r2SCAN meta-GGA gives IrCo₅ (Cmmm) a wavelength (dip in reflectance) of 460 nm and a reflectance (dip in reflectance) of 58 %. r2SCAN with spin–orbit coupling gives holes in CaMgGe (Pnma) (remark: The undoped crystal's own electrons and holes change the coefficient by 10 μV/K or more up to 10¹⁸ per cm³ at 300 K, up to 10¹⁹ at 600 K and up to 10²⁰ at 900 K, and the second set's often at heavier doping and lower temperature too. Those values, of which some even have their sign reversed, hang on the gap, and on giving electrons and holes the same relaxation time. r2SCAN usually makes a gap too narrow. HSE06 gives these bands a gap of 0.27 eV) a Seebeck coefficient at 300 K (doping 1e+18 per cm³) of 251 μV/K, a Seebeck coefficient at 300 K (doping 1e+19 per cm³) of 174 μV/K, a Seebeck coefficient at 300 K (doping 1e+20 per cm³) of 81 μV/K and a Seebeck coefficient at 300 K (doping 1e+21 per cm³) of 35 μV/K.